According to HSE06, Pb2VOF6 [C2/c, #15] has a size of the largest magnetic moment inside any vanadium atomic sphere of 0.73 μ_B.
According to HSE06, Ba4RhIr2O10 [Cmc2_1, #36] has a size of the largest magnetic moment inside any iridium atomic sphere of 0.57 μ_B and a size of the largest magnetic moment inside any oxygen atomic sphere of 0.14 μ_B.
At the HSE06 level, Mn15CrO32 [C2/m, #12] shows a size of the largest magnetic moment inside any manganese atomic sphere of 2.70 μ_B and a size of the largest magnetic moment inside any chromium atomic sphere of 1.77 μ_B.
At the HSE06 level, Ba2YCu2InO7 [P4/mmm, #123] shows a size of the largest magnetic moment inside any copper atomic sphere of 0.66 μ_B.
According to HSE06, Sr4MnRuO8 [Cmmm, #65] has a size of the largest magnetic moment inside any manganese atomic sphere of 3.33 μ_B and a size of the largest magnetic moment inside any ruthenium atomic sphere of 1.55 μ_B.
At the HSE06 level, Ca2FeTaO6 [P2_1/m, #11] shows a size of the largest magnetic moment inside any iron atomic sphere of 4.02 μ_B.
At the HSE06 level, MgV2Br6 [C2/m, #12] shows a size of the largest magnetic moment inside any vanadium atomic sphere of 2.58 μ_B.
According to HSE06, CsFe(SeO4)2 [P-3m1, #164] has a size of the largest magnetic moment inside any iron atomic sphere of 4.09 μ_B.
According to HSE06, Cu3TiS4 [P-43m, #215] has a size of the largest magnetic moment inside any copper atomic sphere of 0.17 μ_B and a size of the largest magnetic moment inside any sulfur atomic sphere of 0.10 μ_B.
At the HSE06 level, Nb3MoSe8 [Pm, #6] shows a size of the largest magnetic moment inside any niobium atomic sphere of 0.57 μ_B and a size of the largest magnetic moment inside any molybdenum atomic sphere of 0.39 μ_B.
According to HSE06, TiSnSe [P4/nmm] has a size of the largest magnetic moment inside any titanium atomic sphere of 0.41 μ_B.
According to HSE06, BaCaMnF7 [P21/c] has a size of the largest magnetic moment inside any manganese atomic sphere of 3.26 μ_B.